DFT results

With HSE06+D3, we obtain for CrO3 [#40] a total magnetic moment of 0.00 μB/formula unit.